Calculated properties

With r2SCAN+rVV10, we obtain for gold(III) oxide (110) [Fdd2]/gallium arsenide (110) [F-43m] a shortest distance across of 1.77 Å. Calculations on SrMg(110) [Pm-3m]/zinc sulfide (110) [F-43m] with r2SCAN+rVV10 yield a shortest distance across of 2.51 Å and an interface dipole of -1.97 eV. Calculations on nickel antimonide (10-10) [P63/mmc]/carbon(100) [Fd-3m] with r2SCAN+rVV10 yield a shortest distance across of 2.09 Å and an interface dipole of -0.857 eV. Calculations on P63/mmc AuSn(10-10) on I-4 InPS4(100) with r2SCAN+rVV10 yield a shortest distance across of 2.53 Å and an interface dipole of -1.22 eV.